Within DFT-r2SCAN, RhPt2Cu5 [I4/mmm] is found to have a field gradient Vzz (Rh) of 1.48 ×10²¹ V/m² and a field gradient's asymmetry (Rh) of 0.00. LaNiRhSbP [P4/nmm] was studied in DFT-r2SCAN, where its states at Fermi level with spin-orbit coupling equals 0.44 per eV per atom.